First-principles data

Al5Cu in #12 was studied in r²SCAN, where its cell volume V (Z = 2) equals 181.2 Å³. BeHgMgSe3 in Imm2 was studied in PBEsol, where its volume of the conventional unit cell equals 282.4 Å³ and its number of atoms in the cell equals 12. Within PBE, Sr2(NO3)(OH)3 in P-62m is found to have a unit cell volume of 139.7 Å³ and a number of atoms in the cell of 12. Within rVV10, WTe3 in Cmcm is found to have a volume of the unit cell (16 atoms) of 431.3 Å³ and a volume per atom of 26.96 Å³. PtAs in #194 was studied in PET-MAD-S 1.6 (machine-learned potential), where its unit cell volume (Z = 2) equals 71.00 Å³ and its volume per atom equals 17.75 Å³. SnGeSi in C2/m was studied in HSE06, where its unit cell volume (12 atoms) equals 305.0 Å³. Within PET-OMat-S+D3(BJ) (machine-learned potential), Be2Cd2HgTe5 in R3m is found to have a unit-cell volume (hexagonal axes) of 880.3 Å³ and a number of atoms in the cell of 30. Within r²SCAN, ZnHgBeS3 in #44 is found to have a unit-cell volume (Z = 2) of 235.4 Å³ and a volume per atom of 19.62 Å³. Within r2SCAN+SOC, GaTi4C2Se in #187 is found to have a volume of the unit cell (Z = 1) of 108.4 Å³. Within HSE06, HfO2HCl in #12 is found to have a unit cell volume of 295.6 Å³ and a number of atoms in the cell of 20. Within PET-OMat-S (machine-learned potential), CaCoC in P4/nmm is found to have a cell volume V (Z = 2) of 94.50 Å³. ZrHf4SSe9 in #156 was studied in vdW-DF3-opt1, where its cell volume (15 atoms) equals 365.5 Å³ and its volume per atom equals 24.37 Å³. HfAu2 in I4/mmm was studied in BLYP, where its volume of the unit cell (6 atoms) equals 119.0 Å³ and its volume per atom equals 19.83 Å³. Sr3BaSbBr5 in #44 was studied in PET-OMat-S (machine-learned potential), where its cell volume equals 773.7 Å³ and its number of formula units Z equals 2. Sc3LaO6 in #148 was studied in PET-OMat-S (machine-learned potential), where its cell volume V (hexagonal axes, 30 atoms) equals 427.0 Å³ and its volume per atom equals 14.23 Å³. Within r²SCAN, CuPt-ordered GaInAs2 in #160 is found to have a unit cell volume (hexagonal axes) of 307.5 Å³ and a number of formula units Z of 3.